CrSeS (P3m1) | SCAN+rVV10 | conventional cell volume 56.57 Å³ | number of formula units Z 1
Mg27TeSe26 (F-43m) | HSEsol | volume of the conventional unit cell 5640 Å³ | number of atoms in the cell 216